{"formula": "Cs2H2P2O7", "sg": "C2/c", "xc": "r2SCAN meta-GGA", "phonon contribution to the Helmholtz free energy (T = 50 K) [meV atom⁻¹]": 113, "phonon contribution to the Helmholtz free energy (T = 100 K) [meV atom⁻¹]": 109, "phonon contribution to the Helmholtz free energy (T = 200 K) [meV atom⁻¹]": 96, "phonon contribution to the Helmholtz free energy (T = 298 K) [meV atom⁻¹]": 76, "phonon contribution to the Helmholtz free energy (T = 600 K) [meV atom⁻¹]": -14, "phonon contribution to the Helmholtz free energy (T = 1000 K) [meV atom⁻¹]": -180}
{"formula": "Na4UO5 (sodium uranium oxide)", "sg": "I4/m", "case": "(100) surface, Na-terminated, with O and Na beneath", "xc": "r2SCAN meta-GGA", "E_surf [J m⁻²]": 0.81}
{"formula": "Ti2RuCu intermetallic", "sg": "P4/mmm", "xc": "r2SCAN meta-GGA", "net spin moment [μB per atom]": 0.00}
{"formula": "C2H5CdN3O5S", "sg": "P-1", "xc": "r2SCAN+rVV10", "Cd-projected ⟨ω_ph⟩ [cm^-1]": 120, "C-projected ⟨ω_ph⟩ [cm^-1]": 892, "O-projected ⟨ω_ph⟩ [cm^-1]": 469, "N-projected ⟨ω_ph⟩ [cm^-1]": 750, "H-projected ⟨ω_ph⟩ [cm^-1]": 1679, "S-projected ⟨ω_ph⟩ [cm^-1]": 673}
{"formula": "Ba8Sb4H2O", "sg": "I4/mmm", "xc": "r2SCAN+rVV10", "bulk modulus B_0 [GPa]": 37}
{"formula": "Rb3(SO4)F", "sg": "I4/mcm", "xc": "r2SCAN meta-GGA", "minimum sulfur–oxygen bond distance d_min [Å]": 1.49, "minimum rubidium–fluorine bond distance d_min [Å]": 2.76}
{"formula": "AgMg2AlS4", "sg": "I-42m", "xc": "r2SCAN meta-GGA", "max. polar LO freq. [cm^-1]": 478}
{"formula": "Sc2Pt2In3Ge", "sg": "Cm", "xc": "r2SCAN meta-GGA", "elastic stiffness constant C44 [GPa]": 71.2, "elastic stiffness constant C55 [GPa]": 52.8, "elastic stiffness constant C66 [GPa]": 40.9, "elastic stiffness constant C15 [GPa]": -1.5, "elastic stiffness constant C25 [GPa]": 4.5, "elastic stiffness constant C35 [GPa]": 2.5}
{"formula": "MgHfRhGa intermetallic", "sg": "F-43m", "xc": "r2SCAN meta-GGA", "density of states N(E) averaged over approximately E_F ± 0.4 eV [states/eV per atom]": 0.420}
{"formula": "Au5NiBi intermetallic", "sg": "P4/mmm", "xc": "HSE06 hybrid DFT", "bulk modulus B_0 [GPa]": 110}
{"formula": "K2NaFeO3 (potassium sodium iron oxide)", "sg": "Cmme", "xc": "HSE06 hybrid DFT", "calculated bandgap energy [eV]": 3.98}
{"formula": "KZn2(HPO4)(PO4)", "sg": "P-1", "xc": "HSE06 hybrid DFT", "high-frequency dielectric constant ε_∞": 2.30, "refr. index": 1.52, "Δn": 0.026, "sub-bandgap reflectance": 0.042, "electronic part of the polarisability (α_el) [Å³ per formula unit]": 14.4}